Computed values

Formula; Space group; Case; Method; Remark; Result
a-Se37Sb34S29; -; -; r2SCAN+rVV10; "a learned potential made the glass; its conductivities tend to be high"; "Cahill-Pohl minimum thermal conductivity at 300 K 0.30 W/(m K); Cahill-Pohl minimum thermal conductivity at high temperature 0.31 W/(m K); longitudinal speed of sound 2.45 km/s; transverse speed of sound 1.34 km/s"
YScZn2Sn2; P6_3/mmc, hexagonal; -; r²SCAN; -; highest phonon energy 29 meV
HgMnTeO6; P312; -; r2SCAN+U; -; "shear modulus 36 GPa; Young's modulus 100 GPa"
Rh13Pt3; Amm2, orthorhombic; -; r²SCAN; -; "mean Bader charge (Rh) 0.06 e; mean Bader charge (Pt) -0.28 e"
Mg2ScSn; P4/mmm; at 6 GPa; GGA-PBEsol; -; lowest optical phonon at the zone centre (negative if imaginary) 161.8 cm⁻¹
Ba4RuO6; R-3c, rhombohedral; -; HSE; -; calculated band gap 1.89 eV
CuOsCl6; C2/m, monoclinic; -; r2SCAN+rVV10; -; "mean on site force constant (Cu) 127 N/m; mean on site force constant (Os) 324 N/m; mean on site force constant (Cl) 103 N/m"
PtSnO4; I4_1md, tetragonal; (100) surface plane, O termination above PtSnO2; r²SCAN; -; work function 6.85 eV
Al2AsP; P-4m2; -; r2SCAN + SOC; -; "undoped Seebeck coefficient (a, 900 K) -166 μV/K; undoped Seebeck coefficient (c, 900 K) -390 μV/K"
Y2Cu3Zn2; C2/m, monoclinic; -; r²SCAN; -; "states at the Fermi level per eV per atom of its element (Y 4d) 1.45; states at the Fermi level per eV per atom of its element (Cu 3d) 0.12; states at the Fermi level per eV per atom of its element (Zn 3d) 0.011"
BiGeTe3; R-3; neutral Te vacancy, Te-rich; r2SCAN+rVV10; -; formation energy 1.29 eV
WMoSTe3; Cm; Cr substituting for W, 1 in 4; r2SCAN+rVV10; -; "lattice constant a 6.874 Å; lattice constant b 27.80 Å; lattice constant c 3.438 Å; mean distance from the doped site to its 6 nearest neighbours 2.631 Å; change in volume per atom -0.670 %"
Ge5Te6; R-3, rhombohedral; -; HSE; -; net magnetic moment 0.00 μB/atom
GdMgCuAs2; P3m1, trigonal; -; r²SCAN; -; "mean Bader charge (Gd) 1.70 e; mean Bader charge (Mg) 1.62 e; mean Bader charge (Cu) 0.09 e; mean Bader charge (As) -1.71 e"
SrMg4Pd2; P4_2/mnm, tetragonal; -; r²SCAN; -; "width of hyperbolic range 0.00 eV; mean interband ε2 from 800 to 2500 nm 35"
LiNd2S3; Immm, orthorhombic; (011) surface plane; r²SCAN; -; work function 2.81 eV
LaNi3Ga; Imma; -; r²SCAN; -; volume 16.8 Å³/atom
Ba2LaTaO6; C2/m, monoclinic; [100] axis strained uniaxially by -1%; HSE; -; calculated band gap 5.06 eV
delafossite YCuO2; R-3m, rhombohedral; [11-20] axis strained uniaxially by +1%; r2SCAN+D3(BJ); -; static dielectric constant 10.3
NiZnAs; F-43m; -; r²SCAN; -; "elastic constant (C11) 150 GPa; elastic constant (C12) 97.6 GPa; elastic constant (C44) 35.7 GPa"
BiScO4; P2/c, monoclinic; -; r2SCAN + SOC; -; "valence spin splitting 0.00 meV; valence spin splitting coefficient α 0.00 eV Å; conduction spin splitting 0.00 meV; conduction spin splitting coefficient α 0.00 eV Å"
pyrite-type GeN2; Pa-3; (110) surface, 5.0 Å film; HSE; -; calculated band gap 0.00 eV
SrMg2F6; P-31m, trigonal; temperature: 300 K; r²SCAN; -; "lattice thermal conductivity (a) 6.0 W/(m K); lattice thermal conductivity (b) 6.0 W/(m K); lattice thermal conductivity (c) 4.3 W/(m K)"
LiY2Ir; Fm-3m, cubic; -; r²SCAN; -; "states at Fermi level with spin-orbit coupling 0.49 per eV per atom; cohesive energy with spin-orbit coupling 4.62 eV/atom"